Calculated properties

PBEsol gives VNiGa (P-6m2) a volume of the unit cell (3 atoms) of 37.28 Å³.